First-principles data

HSE06 gives a tetragonal CuInSe₂(110)/tetragonal CuInS₂(110) junction (remark: this method missed its lab check) a conduction offset (film less substrate) of -0.17 eV. HSE06 gives a cubic ZnTe(110)/tetragonal CuAlTe₂(110) junction (remark: this method missed its lab check) a conduction offset (film less substrate) of -0.30 eV.